Calculated properties

| Formula | Symmetry | Method | Reflectance (450 nm) [%] | Reflectance (550 nm) [%] | Reflectance (633 nm) [%] | Reflectance (650 nm) [%] |
|---|---|---|---|---|---|---|
| TiCu4ZnAl2 | No. 123 | r2SCAN meta-GGA | 51 | 54 | 56 | 57 |
| CaIn(BO3)2 | No. 148 | r2SCAN meta-GGA | 5 | 6 | 7 | 7 |
| Y2Pt4ZnGe3 | No. 115 | r2SCAN meta-GGA | 41 | 45 | 51 | 53 |
| Tl3BiTe | No. 11 | r2SCAN+rVV10 | 56 | 54 | 52 | 52 |
| Y2PdGa | Amm2 | r2SCAN meta-GGA | 42 | 55 | 54 | 53 |
| PdZn11In | No. 12 | r2SCAN meta-GGA | 80 | 80 | 79 | 79 |
| Y3Au4Ge2 | C2/m | r2SCAN meta-GGA | 44 | 55 | 58 | 58 |
| LaZr3 | No. 123 | r2SCAN meta-GGA | 63 | 64 | 68 | 69 |
| Zr3Ru2In | P4/mmm | r2SCAN meta-GGA | 50 | 56 | 57 | 58 |
| α-MoB2 | P6/mmm | r2SCAN meta-GGA | 69 | 77 | 77 | 77 |
| MgIn4Ga4 | No. 139 | r2SCAN meta-GGA | 91 | 90 | 90 | 90 |
| AgNi4Se8 | No. 216 | r2SCAN meta-GGA | 41 | 46 | 50 | 51 |
| Ba2PdGe6 | No. 164 | r2SCAN meta-GGA | 47 | 50 | 51 | 52 |
| Mg3Zn2Ga4 | C2/m | r2SCAN meta-GGA | 75 | 74 | 71 | 70 |
| Sc3AuZn8 | No. 160 | r2SCAN meta-GGA | 53 | 57 | 62 | 63 |
| YPdAg2 | No. 63 | r2SCAN meta-GGA | 45 | 53 | 59 | 61 |
| IrPdAl2 | No. 123 | r2SCAN meta-GGA | 33 | 47 | 56 | 58 |
| Ni5CuB2 | No. 71 | r2SCAN meta-GGA | 49 | 53 | 56 | 56 |
| NiRhCu2 | No. 12 | r2SCAN meta-GGA | 61 | 65 | 67 | 68 |
| YNb4N6 | No. 63 | r2SCAN meta-GGA | 32 | 51 | 62 | 62 |
| YSc2Mg5 | No. 139 | r2SCAN meta-GGA | 57 | 58 | 55 | 56 |
| Cu6AuSi2 | No. 12 | r2SCAN meta-GGA | 52 | 54 | 54 | 55 |
| Ba2RhZn6 | No. 164 | r2SCAN meta-GGA | 56 | 55 | 57 | 58 |
| Ti3Ni12Sn | No. 123 | r2SCAN meta-GGA | 65 | 64 | 67 | 68 |
| Mg2NiPt | No. 139 | r2SCAN meta-GGA | 58 | 60 | 63 | 64 |
| Ca2MgGa7 | No. 115 | r2SCAN meta-GGA | 61 | 64 | 59 | 59 |
| Ag3Zn5 | No. 65 | r2SCAN meta-GGA | 75 | 76 | 78 | 78 |
| Sc8SiAs3Te4 | R-3m | r2SCAN meta-GGA | 35 | 35 | 38 | 38 |
| CaLaZn2 | No. 225 | r2SCAN meta-GGA | 64 | 63 | 58 | 57 |
| Nb5Ru6Zn | No. 65 | r2SCAN meta-GGA | 60 | 58 | 57 | 57 |
| La2Zn | No. 63 | r2SCAN meta-GGA | 65 | 68 | 68 | 68 |
| Ca2Cu5Zn12 | No. 166 | r2SCAN meta-GGA | 60 | 73 | 80 | 80 |